First-principles data

[r2SCAN+rVV10 with HSE06 band edges] Ba3Al3As5 (R-3c), missing Ba atom (V_Ba), Wyckoff 12c, x = 0, y = 0, z = 0.1: ε(0/−1) − E_v = 0.07 eV, E_c − ε(0/−1) = 1.88 eV, ε(−1/−2) − E_v = 0.31 eV, E_c − ε(−1/−2) = 1.64 eV
[MACE-MPA-0 (machine-learned potential)] Al3BN2P2 (P3m1): lowest zone-center optical phonon frequency (negative if imaginary) = 96.83 cm⁻¹
[r2SCAN+rVV10] amorphous Hf48Sr22La20Ba10 oxide (remark: a learned potential made the glass): electronic dielectric constant = 3.88, ε(0) = 18.6
[r²SCAN] La4Ni2Hg3 (P2/m): E_form = -0.50 eV per atom